r2SCAN, from the optical spectrum run on Lu1 Sc6 Se8 [Fm-3m] finished: plasma energy of the free electrons = 4.23 eV
r2SCAN, from the optical spectrum run on In1 O1 Sc3 [Pm-3m] finished: plasma energy of the free electrons = 3.44 eV
r2SCAN, from the optical spectrum run on Pr2 Sn4 Zn1 [Pnma] finished: plasma energy of the free electrons = 3.38 eV
r2SCAN, from the optical spectrum run on K6 O1 [P-3m1] finished: plasma energy of the free electrons = 3.30 eV